Simulation summary

Calculations on cubic perovskite MgRbCl<sub>3</sub> with r2SCAN+D3(BJ)-ATM yield a cell volume of 123.5 Å³ and a number of formula units Z of 1.

Calculations on orthorhombic Pd<sub>5</sub>Ni<sub>5</sub>V<sub>2</sub> (Pmmm) with r²SCAN yield a cell volume (Z = 1) of 152.8 Å³.

With r²SCAN, we obtain for cubic GaBa<sub>2</sub>SbO<sub>6</sub> (Fm-3m) a volume of the conventional unit cell of 525.2 Å³ and a number of atoms in the cell of 40.

Calculations on tetragonal CrAuCs<sub>2</sub>Br<sub>6</sub> (I4/mmm) with r2SCAN+rVV10 yield a unit cell volume of 610.4 Å³, a number of formula units Z of 2 and a volume per atom of 30.52 Å³.

Calculations on Rb4ZnO3 (C2/c) with GGA-PBE yield a cell volume V of 771.8 Å³, a number of atoms in the cell of 32 and a volume per atom of 24.12 Å³.

Calculations on orthorhombic ZnHg<sub>2</sub>Cd<sub>2</sub>Te<sub>5</sub> (Imm2) with LDA yield a unit-cell volume of 646.0 Å³, a number of atoms in the cell of 20 and a volume per atom of 32.30 Å³.

With r2SCAN0, we obtain for chalcopyrite BeSiAs2 (I-42d) a unit cell volume (Z = 4) of 299.0 Å³.

Calculations on orthorhombic KCsTe<sub>3</sub> (Cmc2<sub>1</sub>) with r2SCAN+rVV10 yield a unit-cell volume of 827.0 Å³ and a number of atoms in the cell of 20.